When monoclinic Sn₂BaO₃(010) in C2/c (outermost layer Ba, subsurface O, from the bulk band edges) is calculated with r²SCAN, the valence band maximum below the vacuum level is 1.98 eV. When orthorhombic BiPS₄(011) in Ibca (outermost layer 2 S, subsurface BiS₃, from the bulk band edges) is calculated with HSE06, the valence band maximum below the vacuum level is 6.62 eV. We ran r²SCAN on the (010) surface of CuCd2AlS4 in Cm and found that its valence band maximum below the vacuum level is 5.12 eV. When a sheet of HfZrSnSe6 in R3 (2 layers) is calculated with GGA-PBEsol, the valence band maximum below the vacuum level is 5.82 eV. We ran HISS on cubic Na₂KSb(110) in Fm3̄m (film 8.2 angstroms in thickness) and found that its valence band maximum below the vacuum level is 3.59 eV. When cubic BiNiLa(100) in F4̄3m (outermost layer Ni, subsurface LaBi, from the bulk band edges) is calculated with r²SCAN, the valence band maximum below the vacuum level is 3.88 eV. We ran r2SCAN+rVV10 on monoclinic C₁₂H₈Cl₂FeN₄(001) in P2₁/c (outermost layer a half-occupied layer of H, subsurface a half-occupied layer of H, C, CH, C, Cl, N, H, N, C, C, FeC₂, C, C, N, H, N, Cl, C, CH, C, 2 H, 2 H and C, from the bulk band edges) and found that its valence band maximum below the vacuum level is 4.09 eV. When monoclinic ErO₂H₂Cl(101̄) in P2₁/m (outermost layer O, subsurface H, from the bulk band edges) is calculated with r2SCAN+rVV10 (remark: 4f levels left out), the valence band maximum below the vacuum level is 6.72 eV. When the (010) surface of LaYO4 in Cm (5.9 Å film) is calculated with GGA-PBEsol, the valence band maximum below the vacuum level is 3.72 eV. We ran HSE06 on monoclinic AlCdAgTe₃(010) in Cm (outermost layer AlCdAgTe3, subsurface AlCdAgTe3, from the bulk band edges) and found that its valence band maximum below the vacuum level is 5.29 eV. When rhombohedral In₂BaSe₂(011̄5) in R3̄m is calculated with r2SCAN+rVV10, the valence band maximum below the vacuum level is 3.41 eV. When beta-CaB₄O₇(010) is calculated with r²SCAN, the valence band maximum below the vacuum level is 6.54 eV.